{"formula": "orthorhombic FeNiPt4", "sg": "Cmmm, #65", "xc": "r2SCAN meta-GGA", "iron site moment [μB]": 3.46, "nickel site moment [μB]": 1.04}
{"formula": "tetragonal Si2BAs", "sg": "I-42d, #122", "case": "temp. 600 K", "xc": "r2SCAN meta-GGA", "a-axis lattice thermal conductivity [W/m·K]": 37, "lattice thermal conductivity κ_l in the b direction [W/m·K]": 37, "lattice thermal conductivity along the c axis [W/m·K]": 36}
{"formula": "monoclinic Sc3PSe2", "sg": "C2/m, #12", "xc": "r2SCAN meta-GGA", "abs. cross section per particle volume (small sphere in water, 400–700 nm) [μm²/μm³]": 14, "abs. cross section per particle volume (small sphere in water, 700–1350 nm) [μm²/μm³]": 18}
{"formula": "orthorhombic SrRh5P2", "sg": "Immm, #71", "xc": "GGA-PBEsol", "B_0 [GPa]": 175}
{"formula": "monoclinic Pb4AsSbBr2", "sg": "P2/m, #10", "xc": "SCAN", "atomic volume [Å³/atom]": 32}
{"formula": "C36 TaCo2", "sg": "P63/mmc", "xc": "r²SCAN+SOC", "magnetic hardness parameter κ": 1.26, "theoretical limit of the magnetic energy product (BH)_max [kJ/m³]": 194, "magnetization due to electron spin [T]": 0.99}
{"formula": "orthorhombic InGa6P7", "sg": "Imm2, #44", "case": "(001) biaxial strain, ε = +1.6%", "xc": "GFN1-xTB (tight binding)", "atomic volume [Å³/atom]": 23}
{"formula": "tetragonal Pd4PtAg4", "sg": "I4/mmm, #139", "case": "[001] axis strained uniaxially by -1%", "xc": "r2SCAN meta-GGA", "atomic volume [Å³/atom]": 16}
{"formula": "monoclinic MgZnGe2O6", "sg": "C2/c, #15", "xc": "r2SCAN meta-GGA", "bulk modulus B [GPa]": 96.3}
{"formula": "rhombohedral NaAg2YBr6", "sg": "R3, #146", "xc": "HSE06 hybrid DFT", "theoretical energy band gap [eV]": 3.6}
{"formula": "rhombohedral HfZnPN", "sg": "R-3m, #166", "case": "holes", "xc": "r²SCAN+SOC", "remark": "The undoped crystal's own electrons and holes change the coefficient by 10 μV/K or more up to 10¹⁹ per cm³ at 600 K and up to 10²⁰ at 900 K, and the second set's often at heavier doping and lower temperature too. Those values hang on the gap, and on giving electrons and holes the same relaxation time. r2SCAN usually makes a gap too narrow. HSE06 gives these bands a gap of 0.78 eV", "maximum power factor per unit relaxation time (PF/τ) at 300 K [×10¹⁰ W/(m K² s)]": 7.3, "maximum power factor per unit relaxation time (PF/τ) at 600 K [×10¹⁰ W/(m K² s)]": 20, "maximum power factor per unit relaxation time (PF/τ) at 900 K [×10¹⁰ W/(m K² s)]": 31}
{"formula": "hexagonal ScAgAl", "sg": "P-6m2, #187", "xc": "r2SCAN meta-GGA", "width of the hyperbolic region [eV]": 0.08, "⟨ε_2^inter⟩ (800–2500 nm)": 22}
{"formula": "orthorhombic ZrNb2Ga", "sg": "Cmcm, #63", "xc": "r2SCAN meta-GGA", "product of resistivity and electron mean free path along the least favourable axis [×10⁻¹⁶ Ω m²]": 23.1}
{"formula": "monoclinic LaPuNBr3", "sg": "C2/m, #12", "xc": "r²SCAN+rVV10", "principal EFG component V_zz at the La site [×10²¹ V/m²]": 8.15, "EFG asymmetry parameter η at the La site": 0.98, "magnitude of C_Q(La) [MHz]": 40.6, "highest NQR transition frequency for La [MHz]": 7.80, "principal EFG component V_zz at the N site [×10²¹ V/m²]": 2.05, "EFG asymmetry parameter η at the N site": 0.76}
{"formula": "single-layer BiOI supported on HfN(100)", "xc": "r²SCAN+rVV10", "unrelaxed separation energy per unit area [J m-2]": 1.009, "interlayer spacing at the contact [Å]": 3.026, "work function Φ of the contact [eV]": 2.247, "vacuum level shift on adding the 2D layer [eV]": 1.706}
{"formula": "orthorhombic La2Cu4AlSn3", "sg": "C222, #21", "case": "indium-for-tin substitution (4-fold site), 1 out of 9", "xc": "OFR2", "remark": "doubtful: it includes the strain energy of another functional's geometry", "substitution energy E_sub [eV]": 0.2}